First-principles data

r²SCAN with HSE06 band edges predicts that a vacancy on the Ti sublattice in Sr2TiO3F2 in No. 129 (at the defect's most favorable μ limit) has a formation energy with Fermi level at valence band top (charge -4) of 12.77 eV.
r2SCAN meta-GGA gives Sr2Cu3S3O2 in Imm2 a formation energy of -1.2 eV/atom.
r²SCAN with HSE06 band edges predicts that a vacancy on the Sc sublattice in spinel ZnSc2S4 (at the defect's most favorable μ limit) (remark: further charges may be stable) has a formation energy with Fermi level at valence band top (charge +3) of 1.79 eV, a formation energy with Fermi level at valence band top (charge +2) of 2.06 eV, a formation energy with Fermi level at valence band top (charge +1) of 2.21 eV, a formation energy with Fermi level at valence band top (charge -1) of 4.20 eV and a formation energy with Fermi level at valence band top (charge -3) of 6.14 eV.
r²SCAN-L predicts that HfMo2N in No. 65 (keeping the HfTi2N lattice) has a calculated band gap of 0.0 eV.
r2SCAN meta-GGA gives a statistically disordered mixed crystal of CuIn0.75Al0.25Se2 in No. 122 a formation energy of -0.6 eV/atom.
HSE06+SOC gives free carriers (electrons) in KTlCl4 in No. 88 a highest power factor over relaxation time (with a coefficient of at least 100 microvolt per K, 300 K) of 3.2 ×10¹⁰ W/(m K² s).
PBEsol+DMFT predicts that MnCo2Ge in Fm-3m has a largest lasting moment of a d shell in the paramagnet of 3.371 μB and a largest instantaneous moment of a d shell of 3.555 μB.
r²SCAN+rVV10 gives amorphous Ta0.41Y0.34Hf0.25O2.035 (remark: a learned potential made the glass) a density of 7.514 g/cm³, a Young's modulus of 107 GPa, a mean coordination of the cations of 6.22, a mean bond length of 2.128 Å and a formation energy of -3.49 eV/atom.
MS1 predicts that a Sb substitutional on Cd in CdSnZn2Te4 in No. 82 (1-in-4 replacement) (remark: doubtful: it includes the strain energy of another functional's geometry) has a substitution energy of 2.1 eV.
EAM (force field) gives PtPd3 in No. 65 a lowest optical phonon at the zone centre (negative if imaginary) of 83.10 cm⁻¹.
r2SCAN meta-GGA gives Ti5P3O in No. 193 an interband ε2 (3 eV) of 11 and an interband ε2 (5 eV) of 11.
HSE06 hybrid DFT gives ordered La2Se0.75S2.25 in No. 6 a highest zone-centre vibration of the computed cell of 299.3 cm⁻¹ and an energy of mixing from La2S3 and La2Se3 in the Pnma structure of 4.113 meV/atom.
r²SCAN+rVV10 gives WMo3Te2Se2S4 in P3m1 a volume of 20 Å³/atom.
r2SCAN meta-GGA gives Pr3Si2 in P4/mbm a states at the Fermi level of 0.70 per eV per atom.
r²SCAN+D3(BJ) gives K3AuI2 in No. 139 (remark: without LO-TO splitting) a highest zone-center phonon frequency of 129 cm-1.
r²SCAN+rVV10 predicts that Na3Sc2UTe6 in C2/m has an electrons per atom (filled shells, Sc 3d) of 1.6, a band centre from the valence band top (filled shells, Sc 3d) of -2.91 eV, an electrons per atom (filled shells, U 6d) of 2.1, an electrons per atom (filled shells, U 5f) of 3.2, a band centre from the valence band top (filled shells, U 5f) of -0.15 eV and an electrons per atom (filled shells, Te 5s) of 1.7.